Computed values

## TlSe-type InTlS2 (I4/mcm)
r2SCAN+rVV10 results
net moment: 0.0 μB per atom

## IrRuMg2O6 (R3)
r2SCAN meta-GGA results
net moment: 0.0 μB per atom

## MnZnCdTe3 (Imm2)
r2SCAN+rVV10 results
net moment: 0.0 μB per atom

## Ti3Bi4O12 (Aea2)
r2SCAN meta-GGA results
net moment: 0.0 μB per atom

## MnMoGe (P-62m)
mBEEF results
net moment: 1.1 μB per atom

## Ru2FeHf3 (P4/mmm)
r2SCAN meta-GGA results
net moment: 0.0 μB per atom

## Al3Pt12V (P4/mmm)
r2SCAN meta-GGA results
net moment: 0.0 μB per atom

## jimboite (Mn3B2O6)
r2SCAN+U results
net moment: 0.0 μB per atom

## AgHg2InS4 (Cm)
r2SCAN meta-GGA results
net moment: 0.0 μB per atom

## Fe4TiMg (F-43m), +0.5% axial strain in the [111] direction
DFT (PBEsol) results
remark: doubtful
net moment: 0.9 μB per atom

## Ga2Pd6Ni (Fmmm)
r2SCAN meta-GGA results
net moment: 0.0 μB per atom

## AgNO3 (P212121)
HSE06+D3 results
net moment: 0.0 μB per atom

## LaCa6N2 (P-3m1)
vdW-DF-cx results
net moment: 0.0 μB per atom

## RhSc2 (I4/mcm)
r2SCAN meta-GGA results
net moment: 0.1 μB per atom

## BeNaSb (P63/mmc)
r2SCAN meta-GGA results
net moment: 0.0 μB per atom

## InFeBa2O6 (Fm-3m)
r2SCAN+U results
net moment: 0.3 μB per atom